Simulation summary

BaSrCa2Sb2O (I4mm) by r2SCAN+rVV10 => computed band gap 0.94 eV
15R-ZnS(10-14), top layer Zn, then Zn and S, from the bulk band edges by hybrid DFT (HSE06) => surface ionization energy 6.22 eV [experiment: ZnS (phase not stated): surface ionisation energy 7.5 eV (photothreshold)]
Ca3Ce2TiAs6 (C2/m) by DFT (r2SCAN) => energy above hull 39 meV/atom, cohesive energy 4.38 eV/atom, density 5.00 g/cm³
Cd3ZnSTe3 (R3m) by DFT-PBEsol => bulk modulus 47 GPa
Fm-3m Pb(111) on a Fm-3m SnF3(111) substrate by r2SCAN+rVV10 (remark: this method failed a lab check: work of separation) => work of separation 0.32 J/m²
InAl3AsSb3 (P3m1) by HSE12s => computed smallest direct gap 0.938 eV
Ta2V0.75Mg0.25O6 (P42/mnm), randomly mixed alloy by r2SCAN+U => mixing energy 0.2 meV/atom, interaction parameter 0.008 eV per shared site, density 8.02 g/cm³, volume above Vegard's law 0.0 %
NaLi2I3Br6 (C2/m) by AM05 => volume 34.6 Å³ per atom
NiPd4Au2 (Cmmm) by r2SCAN+SOC => orbital moments (spins along a, Ni) 0.060 μB, orbital moments (spins along c, Ni) 0.061 μB
Pnma LaGaO3(001) on Ia-3 Dy2O3(110) by r2SCAN+rVV10 with HSE06 band edges (remark: 4f levels left out) => valence offset (film less substrate) -0.31 eV, conduction offset (film less substrate) -0.30 eV
CdAlGe3Si3AsS (R3m) by HSEsol => computed band gap 1.01 eV
Cu4CrSe4 (I-42m), at T = 300 K by DFT (r2SCAN) => median free path (heat carriers) 90 nm, median speed (heat carriers) 2.1 km/s, median lifetime (heat carriers) 33 ps